hcp Cd (P6_3/mmc, no. 194) by PBE => unit-cell volume 45.60 Å³, number of atoms in the cell 2
tetragonal InSe2Tl by PET-OMAD-S (machine-learned potential) => volume of the conventional unit cell 434.1 Å³, number of atoms in the cell 16
BaFe4O7 (P1, no. 1) by r²SCAN+U => conventional cell volume (Z = 1) 158.3 Å³, volume per atom 13.19 Å³
MnNb2 (I4/mmm, no. 139) by PBEsol => unit cell volume 91.12 Å³, number of formula units Z 2
Au2BaO2 (I4_1/amd, no. 141) by SCAN+rVV10 => unit-cell volume (20 atoms) 375.6 Å³
HfMg2Rh3 (P-3m1, no. 164) by r2SCAN => unit-cell volume (12 atoms) 185.6 Å³, volume per atom 15.47 Å³
Ba3F4Sb (P4/mmm, no. 123) by r²SCAN+rVV10 => conventional cell volume (Z = 1) 194.1 Å³, volume per atom 24.26 Å³
Ag6Al11Cu6S24Tl (C2, no. 5) by r²SCANh => unit-cell volume 1920 Å³, number of atoms in the cell 96
MoN2Ti (Pmma, no. 51) by PBE => conventional cell volume (Z = 2) 79.29 Å³
MoTaW6 (P4/mmm, no. 123) by r2SCAN => cell volume V 128.6 Å³, number of atoms in the cell 8
AlGaNi8 (P6_3/mmc, no. 194) by r2SCAN => unit cell volume 437.6 Å³, number of atoms in the cell 40
Pd6Pt7Y4 (Im-3m, no. 229) by r2SCAN => unit cell volume (Z = 2) 608.3 Å³
S3TeZn4 (I-42m, no. 121) by r2SCAN => conventional cell volume 345.5 Å³, number of formula units Z 2, volume per atom 21.60 Å³
BaSrHfSnO6 (F-43m) by MACE-MPA-0 (machine-learned potential) => unit cell volume 573.5 Å³, number of atoms in the cell 40, volume per atom 14.34 Å³
HgTe2O5 (P21/c) by r²SCAN+rVV10 => cell volume 519.0 Å³, number of atoms in the cell 32
RbLiSnCl6 (P312) by AM05 => unit cell volume (9 atoms) 281.6 Å³
Au2Pt (P-3m1, no. 164) by r²SCAN+rVV10 => conventional cell volume (Z = 1) 49.23 Å³, volume per atom 16.41 Å³
AgCdCuSiTe4 (I-4, no. 82) by r2SCAN => unit cell volume 474.9 Å³, number of formula units Z 2
Co4Zn5Ge3 (P4mm) by PBEsol => cell volume V 161.6 Å³, number of formula units Z 1
PtS2SiZn3 (R-3m, no. 166) by PET-OMat-S (machine-learned potential) => cell volume (hexagonal axes, Z = 3) 380.2 Å³
Be2O7V2 (P-1, no. 2) by r²SCAN+rVV10 => volume of the conventional unit cell 209.7 Å³, number of atoms in the cell 22, volume per atom 9.530 Å³
Au2BiNaRb3Sb (Pm, no. 6) by PET-OMat-S+D3(BJ) (machine-learned potential) => cell volume V (Z = 1) 274.3 Å³, volume per atom 34.29 Å³
InP by LDA => conventional cell volume 196.7 Å³, number of formula units Z 4
BaO3Ti (Amm2, no. 38) by SevenNet-0 (machine-learned potential) => unit cell volume (10 atoms) 136.1 Å³
HgB2Se4 (I-4) by r2SCAN => volume of the unit cell (Z = 2) 286.0 Å³, volume per atom 20.43 Å³
HgO6Pb2Zn (R3, no. 146) by r2SCAN => unit cell volume (hexagonal axes, 30 atoms) 398.3 Å³, volume per atom 13.28 Å³
CaCu3InS4 (Ama2, no. 40) by PBEsol => unit-cell volume (Z = 4) 686.5 Å³
LaCu (P63/mmc) by rSCAN => cell volume (4 atoms) 100.9 Å³
BaCaHf2O6 (P4/mmm, no. 123) by r2SCAN => unit cell volume (10 atoms) 139.5 Å³
AgO3Ta (Pnma, no. 62) by r2SCAN => volume of the unit cell 242.2 Å³, number of formula units Z 4, volume per atom 12.11 Å³
AuCaSb (P6_3mc, no. 186) by r2SCAN => unit cell volume (6 atoms) 151.6 Å³, volume per atom 25.27 Å³
Fe5H9O49PbS12 (P1, no. 1) by r²SCAN+U+rVV10 => unit-cell volume (76 atoms) 905.2 Å³